Th4CaAs5 (010) in #71
functional: DFT (r2SCAN)
WF: 2.9 eV

Ga3CuYb (10-2) in #12, outermost layer Ga3CuYb, subsurface Ga3CuYb
functional: DFT (r2SCAN)
WF: 4.1 eV

PdPtTe3S in #156, isolated sheet, 2 layers thick
functional: rev-vdW-DF2
remark: doubtful
WF: 4.6 eV

Mg18Ba5Si13 (21-30) in #189, outermost layer BaMg, subsurface Si
functional: DFT (r2SCAN)
WF: 3.2 eV

Nb5GaSn2 in I4/mcm, (111) surface
functional: r2SCAN+rVV10
WF: 4.2 eV

InFe3 (100) in #59
functional: DFT (r2SCAN)
WF: 4.6 eV

ordered Zr0.5Ti1.5Cu (001) in #99, outermost layer Ti, subsurface Ti and Cu
functional: DFT (r2SCAN)
WF: 3.5 eV

Al2Fe3V (10-13) in #164
functional: DFT (r2SCAN)
WF: 4.5 eV

Cu3BiS4 (110) in #121, outermost layer a half-occupied layer of S, subsurface BiCuS2
functional: DFT (r2SCAN)
WF: 4.9 eV

Zn4PtPdLa2 (001) in #38, outermost layer La, subsurface 2 Zn and Pt
functional: DFT (r2SCAN)
WF: 2.6 eV

ZnRuO4 in P2/c, (110) surface
functional: DFT (r2SCAN)
WF: 6.3 eV

CuZrHf (20-1) in #12
functional: DFT (r2SCAN)
WF: 4.0 eV

Zn2Lu (101) in #74, outermost layer Lu, subsurface Lu
functional: DFT (r2SCAN)
WF: 3.0 eV

Zr3O (0001) in #155, outermost layer O, subsurface 3 Zr
functional: DFT (r2SCAN)
WF: 3.9 eV

zircon-type CrNdO4 (110), 5.1 Å thick
functional: PBEsol+SOC
WF: 4.5 eV

AlRuMo (110) in #107, 6.2 Å thick
functional: hybrid DFT (HSE06)
WF: 4.5 eV

CuHfSiAs (112) in #129
functional: DFT (PBEsol)
WF: 4.5 eV

Al4Cu3Si4 (010) in #72
functional: DFT (r2SCAN)
WF: 4.5 eV

GaIr2LaSi (001) in #129, outermost layer Si, subsurface 2 Ir
functional: DFT (r2SCAN)
WF: 4.9 eV

Pd3La4Si (100) in #25, outermost layer La2Pd2, subsurface La2PdSi
functional: DFT (r2SCAN)
WF: 3.1 eV

InCu5Au6, (001)-oriented film, thickness ≈ 13 Å, indexed as {110} in the underlying cubic cell, Ni substituted for the outermost Au
functional: N12
WF: 4.4 eV

YNiIn2 in Cmcm, (041) surface, no spin
functional: DFT (r2SCAN)
WF: 3.8 eV